DFT results

According to r2SCAN+rVV10, Sr₄Al₆O₁₂S [I4̄3m, no. 217] has a cell volume V of 791.7 Å³, a number of atoms in the cell of 46 and a volume per atom of 17.21 Å³. According to DFT (PBE), TiWO5 [Pmn21] has a cell volume V (14 atoms) of 188.5 Å³. At the r2SCAN+rVV10 level, Ca₃SbN [Pm3̄m, no. 221] shows a unit-cell volume of 112.6 Å³ and a number of atoms in the cell of 5. According to DFT (PBEsol), CeAg2Ga2 [I4/mmm] has a volume of the unit cell of 195.7 Å³, a number of atoms in the cell of 10 and a volume per atom of 19.57 Å³. According to PET-OMAD-S (machine-learned potential), SrCaRu2SiGe [P4mm] has a cell volume V of 125.2 Å³ and a number of formula units Z of 1. According to r2SCAN meta-GGA, Zr₃Ni₃Sb₄ [I4̄3d, no. 220] has a cell volume V of 752.0 Å³ and a number of atoms in the cell of 40. At the r2SCAN+rVV10 level, Cr₂SnBi₄ [P1̄, no. 2] shows a cell volume (Z = 10) of 1960 Å³. According to r2SCAN meta-GGA, PbHg₂ZnSe₄ [R3m, no. 160] has a unit cell volume (hexagonal axes) of 717.4 Å³ and a number of atoms in the cell of 24. At the r2SCAN+rVV10 level, Pr₆OsBr₁₀ [P1̄, no. 2] shows a volume of the unit cell (17 atoms) of 585.1 Å³. According to HSE06 hybrid DFT, Nb₄CN₃ [Amm2, no. 38] has a unit-cell volume (Z = 2) of 172.8 Å³. According to DFT (PBEsol), TiGe [Immm] has a unit cell volume (Z = 8) of 276.5 Å³. At the PBE+D3 level, Sr₂ZnSn₂OS₆ [P4̄2₁m, no. 113] shows a volume of the unit cell (Z = 2) of 587.0 Å³. According to DFT (PBE), Sc₂Ru₃Fe₃C₂ [P4̄m2, no. 115] has a cell volume V (10 atoms) of 125.1 Å³. At the vdW-DF2 level, rhombohedral CsGeBr3 [R3m] shows a volume of the conventional unit cell (hexagonal axes) of 588.6 Å³, a number of formula units Z of 3 and a volume per atom of 39.24 Å³. According to r2SCAN meta-GGA, double perovskite Sr₂CoReO₆ (remark: doubtful) has a volume of the unit cell (Z = 2) of 245.0 Å³. At the r2SCAN+rVV10 level, TlBO₃ [C2/c, no. 15] shows a unit cell volume of 648.0 Å³ and a number of atoms in the cell of 60. At the DFT (PBE) level, zinc-blende InP [F-43m] shows a cell volume V of 213.1 Å³ and a number of formula units Z of 4. At the r2SCAN meta-GGA level, Ba₄Bi₃ [I4̄3d, no. 220] shows a unit cell volume of 1218 Å³, a number of atoms in the cell of 28 and a volume per atom of 43.49 Å³. At the DFT (PBE) level, MgCdIn4O8 [F-43m] shows a volume of the unit cell (56 atoms) of 778.7 Å³. According to MEAM (force field), FePd3 [Pmmm] has a unit cell volume (Z = 1) of 57.02 Å³. At the r2SCAN meta-GGA level, ZnGeO3 [R-3] shows a unit cell volume (hexagonal axes) of 893.7 Å³ and a number of formula units Z of 18. At the r2SCAN meta-GGA level, LaCuIn₂ [I4/mmm, no. 139] shows a volume of the conventional unit cell of 380.5 Å³ and a number of atoms in the cell of 16. At the DFT-LDA level, Sn₃Si₂ [Imm2, no. 44] shows a cell volume of 559.6 Å³, a number of formula units Z of 4 and a volume per atom of 27.98 Å³. At the r2SCAN meta-GGA level, CaFe₂SiN₄ [Pmn2₁, no. 31] shows a volume of the unit cell of 189.3 Å³, a number of formula units Z of 2 and a volume per atom of 11.83 Å³. At the DFT-LDA level, InAl₃P₃As [P3m1, no. 156] shows a conventional cell volume of 173.8 Å³ and a number of atoms in the cell of 8. According to HISS, YSi2 [Fddd] has a cell volume V of 453.2 Å³, a number of formula units Z of 8 and a volume per atom of 18.89 Å³. At the r2SCAN meta-GGA level, KW2N3 [R3m] shows a volume of the conventional unit cell (hexagonal axes) of 208.6 Å³, a number of formula units Z of 3 and a volume per atom of 11.59 Å³. At the r2SCAN meta-GGA level, V₇Si₁₆ [F222, no. 22] shows a unit cell volume of 2377 Å³ and a number of formula units Z of 8. According to r2SCAN0, Ba(N₃)₂ [P2₁/m, no. 11] has a conventional cell volume (14 atoms) of 225.4 Å³ and a volume per atom of 16.10 Å³. At the DFT-LDA level, Al₂B₄N₅As [Cm, no. 8] (remark: doubtful: the cells may differ in a second way, such as a distortion that only some of them made, so their differences needn't come from the stated change) shows a volume of the conventional unit cell of 217.8 Å³ and a number of formula units Z of 2. According to HSE12, In₂O₂Te [I4/mmm, no. 139] has a cell volume V (Z = 2) of 173.7 Å³. At the HSE06 hybrid DFT level, Mn₄Pt₃Ni [P4/mmm, no. 123] shows a conventional cell volume (Z = 1) of 117.9 Å³ and a volume per atom of 14.74 Å³.